GGA-PBEsol predicts that Pd2Pt6Ga intermetallic (Imm2, No. 44) has an electronic density of states near the Fermi level (within about 0.2 eV) of 0.996 states/eV per atom. r²SCAN gives MnRh14Zn intermetallic (Amm2, No. 38) a shortest Mn–Rh bond length of 2.67 angstrom, a shortest Rh–Rh distance of 2.67 angstrom and a shortest Rh–Zn bond length of 2.67 angstrom. r²SCAN+D3(BJ) predicts that rocksalt MgS (Fm-3m, No. 225) has a calculated energy gap of 3.53 eV. r²SCAN predicts that TiPt2 intermetallic (Cmcm, No. 63) has an Im ε_inter at ħω = 0.5 eV of 53, an Im ε_inter at ħω = 0.75 eV of 42, an Im ε_inter at ħω = 1 eV of 23, an Im ε_inter at ħω = 1.25 eV of 22, an Im ε_inter at ħω = 1.5 eV of 22 and an Im ε_inter at ħω = 2 eV of 21.